Pr-Ni compound PrNi₅ in No. 191
functional: MS2
unit cell volume (6 atoms): 81.60 Å³